Simulation summary

Calculations on BAlN<sub>2</sub> (Pmn2<sub>1</sub>) with PET-MAD-S 1.6 (machine-learned potential) yield a cell volume V (Z = 2) of 63.98 Å³.

With vdW-DF-cx, we obtain for layered LiCrO<sub>2</sub> (R-3m) a unit cell volume (hexagonal axes, Z = 3) of 105.6 Å³.

Calculations on LaAgTi<sub>2</sub>O<sub>6</sub> (lanthanum silver titanium oxide) (R3) with DFT-r2SCAN yield a volume of the unit cell (hexagonal axes, 30 atoms) of 351.6 Å³.

Calculations on InGaSSe (R3m) with r²SCAN+D3(BJ) yield a unit cell volume (hexagonal axes) of 607.8 Å³ and a number of atoms in the cell of 24.

With LC-ωPBE, we obtain for ZnMg<sub>5</sub>Se<sub>4</sub>Te<sub>2</sub> (P3m1) a cell volume V of 325.1 Å³ and a number of atoms in the cell of 12.

With HSE06+D3, we obtain for Th<sub>2</sub>CTe<sub>2</sub> (R-3m) a conventional cell volume (hexagonal axes) of 401.2 Å³ and a number of formula units Z of 3.

Calculations on InSb<sub>2</sub>O<sub>4</sub>Cl (P4/mmm) with DFT-r2SCAN yield a unit cell volume (8 atoms) of 120.9 Å³ and a volume per atom of 15.11 Å³.

Calculations on FeRuP2 (C2) with DFT-r2SCAN yield a unit cell volume (8 atoms) of 100.9 Å³.

Calculations on CaSn<sub>2</sub>S<sub>3</sub> (calcium tin sulfide) (P-3m1) with PET-MAD-S 1.6 (machine-learned potential) yield a unit cell volume of 146.8 Å³ and a number of formula units Z of 1.

With DFT-PBEsol, we obtain for the Hf-Au-In-Ga compound Hf<sub>4</sub>Au<sub>4</sub>InGa<sub>3</sub> (P-43m) a unit cell volume (12 atoms) of 243.5 Å³.

With DFT-HSE06, we obtain for Be<sub>3</sub>HgTe<sub>2</sub>S<sub>2</sub> (Cmm2) a volume of the conventional unit cell (Z = 2) of 334.5 Å³ and a volume per atom of 20.90 Å³.

Calculations on InCrNbO<sub>7</sub> (indium chromium niobium oxide) (P-3) with r²SCANh yield a conventional cell volume of 277.6 Å³ and a number of formula units Z of 2.